crystal  symmetry  system  theory  remark  result  experiment
intermetallic LaAg₁₀Zn₂  Fmmm  -  r2SCAN  -  44 component of the elastic stiffness tensor in Voigt notation 39.2 GPa; 55 component of the elastic stiffness tensor in Voigt notation 18.0 GPa; 66 component of the elastic stiffness tensor in Voigt notation 18.2 GPa  -
indium gallium aluminum arsenide (In₃GaAl₃As₇)  R3m  -  PET-MAD-S 1.6 (machine-learned potential)  -  E_f -0.46 eV per atom  -
CoK₄P₂S₈  P1̄  -  r2SCAN+rVV10  -  magnetization M 0.00 μ_B/atom  -
In2Al4As3P3  P3m1  +0.75% biaxial strain in the (0001) plane  PET-OMAD-S (machine-learned potential)  -  energy relative to the unstrained structure 1.165 meV/atom; average in-plane stress (tensile positive) 1.061 GPa  -
PaRbGeO₅  C2/c  -  r2SCAN  -  Rb-site V_zz 6.34 ×10²¹ V/m²; EFG asymmetry (Rb) 0.91; Rb quadrupolar coupling magnitude 20.5 MHz; maximum rubidium nuclear quadrupole resonance (NQR) frequency 11.6 MHz; Pa-site V_zz 50.9 ×10²¹ V/m²; EFG asymmetry (Pa) 0.14  -
HgBeS2  Pna21  interstitial H  DD-RSH-CAM  -  charge-state transition level (1+/1-) referenced to the VBM 2.55 eV; charge-state transition level (1+/1-) under the CBM 0.40 eV  -
lead iron protactinium oxide (PbFe₂PaO₈)  I4̄m2  -  r2SCAN+U  -  E_f -1.95 eV per atom  -
NiO  Fm-3m  -  HSEsol  -  m_spin(Ni) 1.66 μ_B  ordered moment = 1.8 μB (rock salt, for Ni, approximate)
intermetallic CoRh₃  P6̄m2  -  r2SCAN  -  Co-site V_zz -0.85 ×10²¹ V/m²; EFG asymmetry (Co) 0.00; Co quadrupolar coupling magnitude 8.61 MHz; maximum cobalt nuclear quadrupole resonance (NQR) frequency 1.85 MHz  -
C₃H₅N₅O₂  C2/c  -  r2SCAN+rVV10 shifted to the HSE06 gap  -  long-wavelength index of refraction 1.68; electronic dielectric constant 2.82; optical constant n at 589 nm 1.71; birefringence in the long-wavelength limit 0.205; double refraction for 589 nm light 0.217; Abbe number (ν_d) 34  -
Mg2TiSnO6  R3  -  r2SCAN  -  bulk/shear modulus ratio 1.82; longitudinal sound velocity 8.07 km/s; S-wave velocity V_S 4.54 km/s; Debye velocity 5.05 km/s; θ_Debye 684 K; minimal lattice thermal conductivity (k_min) 2.0 W/m-K  -
Zn₂Sr₃O₄Cl₂  I4/mmm  -  HSE06  -  calculated energy gap 1.91 eV  -
HfCo4Rh  F-43m  -  r2SCAN  -  V/N 12.8 Å³ per atom  -
potassium radium barium oxide (K₂Ra₂BaO₄)  C2/m  -  r2SCAN  -  E_f -2.11 eV per atom  -
CrYTeO₆  P3̄1c  at 600 K  r2SCAN+U  -  median mean free path of heat carriers 23 nm; median phonon group velocity (heat-carrying modes) 3.3 km/s; median relaxation time τ of the heat carriers 6.2 ps  -
potassium lithium neptunium telluride (KLiNpTe₃)  P2₁/m  -  r2SCAN+rVV10  -  nearest-neighbour Li–Te distance 2.75 Å; nearest-neighbour Np–Te distance 2.98 Å; nearest-neighbour K–Te distance 3.57 Å  -
ordered LaGa₃.₅Al₀.₅  P4̄m2  -  r2SCAN  -  La-5d N(E_F) per eV per La atom 0.65; La-4f N(E_F) per eV per La atom 0.15; Ga-4s N(E_F) per eV per Ga atom 0.077; Ga-4p N(E_F) per eV per Ga atom 0.16; Al-3p N(E_F) per eV per Al atom 0.17  -
CaMg2AsP  P3m1  -  r2SCAN  signs depend on the cell's orientation  piezoelectric charge constant (d15) -0.9 pC/N; piezoelectric charge constant (d22) 0.6 pC/N; piezoelectric charge constant (d31) 0.0 pC/N; piezoelectric charge constant (d33) -0.3 pC/N  -
intermetallic Hf₂CrAl  P4/mmm  -  r2SCAN  -  number of 5d electrons per hafnium atom in filled states 3.1; centre of gravity of the occupied Hf 5d states with respect to the Fermi energy -2.04 eV; number of 3d electrons per chromium atom in filled states 5.2; centre of gravity of the occupied Cr 3d states with respect to the Fermi energy -1.36 eV; number of 3p electrons per aluminum atom in filled states 2.4; centre of gravity of the occupied Al 3p states with respect to the Fermi energy -2.77 eV  -
Ba₄TeSeH₄  Cmmm  -  PET-MAD-S 1.6+D3(BJ) (machine-learned potential)  -  polycrystalline transverse sound velocity 2.044 km/s; Debye temperature from elastic wave velocities 230.5 K  -
copper gold selenide (CuAuSe₄)  P2₁/m  vacancy on the copper sublattice (V_Cu)  r2SCAN with HSE06 band edges  -  charge-state transition level (0/1-) referenced to the VBM 0.03 eV; charge-state transition level (0/1-) under the CBM 0.46 eV  -
C₆H₄N₂O₁₀Zn  C2/c  -  r2SCAN+rVV10  -  E_f -0.66 eV per atom  -
strontium nickel tin silicide (Sr₂Ni₂SnSi₃)  Cm  -0.75% uniaxial strain along [100]  HISS  -  calculated energy gap 0.00 eV  -
PuHICl  R3m  -  r2SCAN+rVV10  -  layer exfoliation energy 13.9 meV Å⁻²; energy cost per atom of exfoliating a layer 48 meV/atom; vacuum level shift ΔE_vac across the layer 0.13 eV; monolayer thickness excluding van der Waals radii 3.90 Å  -